Computed values

beta-CsBiS2 in P21/c by r2SCAN+rVV10 => isochoric molar heat capacity at 50 K 50.8 J/(mol K), isochoric molar heat capacity at 100 K 74.0 J/(mol K), isochoric molar heat capacity at 200 K 90.8 J/(mol K), isochoric molar heat capacity at 298 K 95.2 J/(mol K), isochoric molar heat capacity at 600 K 98.8 J/(mol K), isochoric molar heat capacity at 1000 K 99.2 J/(mol K)
NaLiNiPO$_{4}$F in P2$_{1}$/c by r2SCAN+U => isochoric molar heat capacity at 50 K 20.7 J/(mol K), isochoric molar heat capacity at 100 K 65.7 J/(mol K), isochoric molar heat capacity at 200 K 127.8 J/(mol K), isochoric molar heat capacity at 298 K 161.1 J/(mol K), isochoric molar heat capacity at 600 K 200.7 J/(mol K), isochoric molar heat capacity at 1000 K 215.1 J/(mol K)
ScSrSi$_{4}$N$_{7}$ in P6$_{3}$mc by DFT-r2SCAN => isochoric molar heat capacity at 50 K 18 J/(mol K), isochoric molar heat capacity at 100 K 61 J/(mol K), isochoric molar heat capacity at 200 K 140 J/(mol K), isochoric molar heat capacity at 298 K 198 J/(mol K), isochoric molar heat capacity at 600 K 278 J/(mol K), isochoric molar heat capacity at 1000 K 306 J/(mol K)
bytízite (Cu$_{3}$SbSe$_{3}$) by DFT-r2SCAN => isochoric molar heat capacity at 50 K 78.4 J/(mol K), isochoric molar heat capacity at 100 K 131.6 J/(mol K), isochoric molar heat capacity at 200 K 161.0 J/(mol K), isochoric molar heat capacity at 298 K 168.7 J/(mol K), isochoric molar heat capacity at 600 K 172.9 J/(mol K), isochoric molar heat capacity at 1000 K 174.3 J/(mol K)